Computed values

crystal; space group; theory; result
Zr4GaC2S; P-6m2, hexagonal; DFT (r2SCAN); "intraband plasma frequency 3.17 eV; root-mean-square Fermi velocity 5.19 ×10⁵ m/s; ρ0 × λ 26.0 ×10⁻¹⁶ Ω m²; minimum unscreened plasma frequency 2.07 eV; ħω_p (max) 3.60 eV; best-axis ρλ 20.6 ×10⁻¹⁶ Ω m²"
La2Rh4SnP3; P-4m2; DFT (r2SCAN); "intraband plasma frequency 3.52 eV; root-mean-square Fermi velocity 3.51 ×10⁵ m/s; ρ0 × λ 14.9 ×10⁻¹⁶ Ω m²; minimum unscreened plasma frequency 2.85 eV; ħω_p (max) 3.80 eV; best-axis ρλ 13.0 ×10⁻¹⁶ Ω m²"
Yb2RhWO6; C2/m; r²SCAN+U; "intraband plasma frequency 0.39 eV; root-mean-square Fermi velocity 0.24 ×10⁵ m/s; minimum unscreened plasma frequency 0.27 eV; ħω_p (max) 0.56 eV"
Ti3Ag; Pm-3n; DFT (r2SCAN); "intraband plasma frequency 2.17 eV; root-mean-square Fermi velocity 1.66 ×10⁵ m/s; ρ0 × λ 18.5 ×10⁻¹⁶ Ω m²"
RhAl5; Pmma, orthorhombic; DFT (r2SCAN); "intraband plasma frequency 5.71 eV; root-mean-square Fermi velocity 9.59 ×10⁵ m/s; ρ0 × λ 15.1 ×10⁻¹⁶ Ω m²; minimum unscreened plasma frequency 4.71 eV; ħω_p (max) 6.64 eV; best-axis ρλ 11.6 ×10⁻¹⁶ Ω m²"
Ni3Pd4; C2/m; DFT (r2SCAN); "intraband plasma frequency 5.17 eV; root-mean-square Fermi velocity 3.68 ×10⁵ m/s; ρ0 × λ 9.53 ×10⁻¹⁶ Ω m²; minimum unscreened plasma frequency 5.01 eV; ħω_p (max) 5.43 eV; best-axis ρλ 8.43 ×10⁻¹⁶ Ω m²"
CaCoGe3; Cmmm, orthorhombic; DFT (r2SCAN); "intraband plasma frequency 3.16 eV; root-mean-square Fermi velocity 3.95 ×10⁵ m/s; ρ0 × λ 21.0 ×10⁻¹⁶ Ω m²; minimum unscreened plasma frequency 2.82 eV; ħω_p (max) 3.40 eV; best-axis ρλ 18.7 ×10⁻¹⁶ Ω m²"
Sc8Cu2Ag; C2/m, monoclinic; DFT (r2SCAN); "intraband plasma frequency 1.77 eV; root-mean-square Fermi velocity 2.06 ×10⁵ m/s; ρ0 × λ 37.1 ×10⁻¹⁶ Ω m²; minimum unscreened plasma frequency 0.81 eV; ħω_p (max) 2.67 eV; best-axis ρλ 19.0 ×10⁻¹⁶ Ω m²"
CrFeRh4Ga2; P4/mmm; DFT (r2SCAN); "intraband plasma frequency 1.81 eV; root-mean-square Fermi velocity 2.95 ×10⁵ m/s; ρ0 × λ 49.2 ×10⁻¹⁶ Ω m²; minimum unscreened plasma frequency 1.71 eV; ħω_p (max) 1.86 eV; best-axis ρλ 47.5 ×10⁻¹⁶ Ω m²"
La3PdIn11; P4/mmm, tetragonal; DFT (r2SCAN); "intraband plasma frequency 4.49 eV; root-mean-square Fermi velocity 6.64 ×10⁵ m/s; ρ0 × λ 17.6 ×10⁻¹⁶ Ω m²; minimum unscreened plasma frequency 3.17 eV; ħω_p (max) 5.02 eV; best-axis ρλ 14.4 ×10⁻¹⁶ Ω m²"
Zr13Ti2; P-1; DFT (r2SCAN); "intraband plasma frequency 3.05 eV; root-mean-square Fermi velocity 3.02 ×10⁵ m/s; ρ0 × λ 17.2 ×10⁻¹⁶ Ω m²; minimum unscreened plasma frequency 2.88 eV; ħω_p (max) 3.28 eV; best-axis ρλ 14.8 ×10⁻¹⁶ Ω m²"
Ca2LaGeN; P4/mmm, tetragonal; DFT (r2SCAN); "intraband plasma frequency 0.76 eV; root-mean-square Fermi velocity 4.93 ×10⁵ m/s; ρ0 × λ 450 ×10⁻¹⁶ Ω m²; minimum unscreened plasma frequency 0.40 eV; ħω_p (max) 0.88 eV; best-axis ρλ 344 ×10⁻¹⁶ Ω m²"
Mo2CrSi; P4_2/mmc, tetragonal; DFT (r2SCAN); "intraband plasma frequency 4.56 eV; root-mean-square Fermi velocity 4.81 ×10⁵ m/s; ρ0 × λ 11.6 ×10⁻¹⁶ Ω m²; minimum unscreened plasma frequency 4.51 eV; ħω_p (max) 4.65 eV; best-axis ρλ 11.2 ×10⁻¹⁶ Ω m²"
CaAlC; R-3m, rhombohedral; r²SCAN+rVV10; "intraband plasma frequency 2.31 eV; root-mean-square Fermi velocity 3.70 ×10⁵ m/s; ρ0 × λ 35.4 ×10⁻¹⁶ Ω m²; minimum unscreened plasma frequency 1.02 eV; ħω_p (max) 2.74 eV; best-axis ρλ 25.5 ×10⁻¹⁶ Ω m²"
Y2Rh5Zn2In; P4/mbm, tetragonal; DFT (r2SCAN); "intraband plasma frequency 4.19 eV; root-mean-square Fermi velocity 4.52 ×10⁵ m/s; ρ0 × λ 13.5 ×10⁻¹⁶ Ω m²; minimum unscreened plasma frequency 3.14 eV; ħω_p (max) 5.75 eV; best-axis ρλ 7.40 ×10⁻¹⁶ Ω m²"
NiAu4Zn2; I4/mmm, tetragonal; DFT (r2SCAN); "intraband plasma frequency 3.58 eV; root-mean-square Fermi velocity 6.15 ×10⁵ m/s; ρ0 × λ 27.1 ×10⁻¹⁶ Ω m²; minimum unscreened plasma frequency 2.90 eV; ħω_p (max) 3.88 eV; best-axis ρλ 24.8 ×10⁻¹⁶ Ω m²"